Calculated properties

## Mn3CoP3 (Pnma)
r2SCAN+rVV10 results
remark: the magnetic order is undecided
total spin moment per formula unit: 0.00 μB

## Co7Y2 (R-3m)
r²SCAN results
total spin moment per formula unit: 10.22 μB

## Fe5GaRh2 (I-4m2)
r²SCAN results
total spin moment per formula unit: 15.15 μB

## Ba2Co2NiO6 (R-3m)
r²SCAN results
total spin moment per formula unit: 0.00 μB

## AlN2Y (Pmc21)
r²SCAN results
total spin moment per formula unit: 0.00 μB

## zirconium tritelluride (Cmcm)
r2SCAN+D4 results
total spin moment per formula unit: 0.00 μB

## PuFe2Si2 (I4/mmm)
GGA-PBEsol results
remark: not the ground state
total spin moment per formula unit: 0.00 μB

## Sc6Cu2Ga (Immm)
r²SCAN results
remark: the magnetic order is undecided
total spin moment per formula unit: 0.38 μB

## BaPrMn2O5 (P4/mmm)
r²SCAN results
remark: 4f moments left out
total spin moment per formula unit: 0.00 μB

## SnTeZr (P4/nmm)
rev-vdW-DF2 results
total spin moment per formula unit: 0.00 μB

## hafnium selenite (P21/c)
HSE06 results
total spin moment per formula unit: 0.00 μB

## MnW2B4 (Immm)
GGA-PBEsol results
remark: other calculations of this phase find no net moment
total spin moment per formula unit: 1.74 μB

## Co3Ni6PdSn2 (P-3m1)
PBEsol+SOC results
remark: another spin order may be lower
total spin moment per formula unit: 5.93 μB

## LaN3 (Fmmm)
GGA-PBE results
total spin moment per formula unit: 0.00 μB

## CrBrCl (Cm)
r2SCAN+rVV10 results
total spin moment per formula unit: 0.00 μB

## FeO6Sr2Zr (Fm-3m)
vdW-DF results
remark: other calculations of this phase find no net moment
total spin moment per formula unit: 2.0 μB